DFT results

With r2SCAN shifted to the HSE06 gap, we obtain for Sr$_{6}$HoScB$_{6}$O$_{18}$ [No. 148] a refractive index at long wavelengths of 1.72, an electronic permittivity of 2.95, a refractive index at 589 nm of 1.74, a birefringence at long wavelengths of 0.012, a birefringence at 589 nm of 0.013 and a Abbe number of 63.
With r2SCAN+rVV10, we obtain for non-crystalline Ga$_{2}$O$_{3}$-In$_{2}$O$_{3}$-ZnO (molar ratio 29.7:26.6:43.8) (remark: a learned potential made the glass) a harmonic heat capacity (500 K) of 0.503 J/(g K) and a harmonic heat capacity (600 K) of 0.518 J/(g K).